DFT results

Sn$_4$AgNi$_3$Y$_2$ in P$\bar{4}$m2 / r2SCAN meta-GGA / formation energy relative to the convex hull: 58 meV/atom / cohesive energy per atom: 4.26 eV atom⁻¹ / density of states at the Fermi level: 0.42 per eV per atom / unenhanced Sommerfeld coefficient γ: 9.9 mJ/(mol K²) / D$_{calc}$: 7.78 g/cm³ / formation energy with SOC: -0.447 eV atom⁻¹
AgMnLa$_2$As$_2$O$_2$ in P$\bar{4}$m2 / r2SCAN meta-GGA / constant-volume heat capacity (Cv, 50 K): 61.6 J/(mol K) / constant-volume heat capacity (Cv, 100 K): 120.0 J/(mol K) / constant-volume heat capacity (Cv, 200 K): 167.2 J/(mol K) / constant-volume heat capacity (Cv, 298 K): 183.2 J/(mol K) / constant-volume heat capacity (Cv, 600 K): 195.2 J/(mol K) / constant-volume heat capacity (Cv, 1000 K): 197.6 J/(mol K)